Computed values

HSE06 hybrid DFT run on NdPdPb2 (Cmcm) (remark: another spin order may be lower) finished: net magnetic moment = 3.20 μB/formula unit
r2SCAN meta-GGA run on KGdZnTe3 (Cmcm) finished: net magnetic moment = 0.00 μB/formula unit
r2SCAN meta-GGA run on As2 Ba1 O8 Sr2 (R-3m) finished: net magnetic moment = 0.00 μB/formula unit
r²SCAN+rVV10 run on Cu1 Rb1 Te1 (P4/nmm) finished: net magnetic moment = 0.00 μB/formula unit
r2SCAN meta-GGA run on Mn3Ni5 (P4/mmm) finished: net magnetic moment = 5.95 μB/formula unit
r²SCAN+U run on ZnSnMo2O6 (R3) finished: net magnetic moment = 0.00 μB/formula unit
r2SCAN meta-GGA run on Ga1 O6 Sb1 Sr2 (R-3) finished: net magnetic moment = 0.00 μB/formula unit
r2SCAN meta-GGA run on SrSnXe2F6 (Fm-3m) finished: net magnetic moment = 0.00 μB/formula unit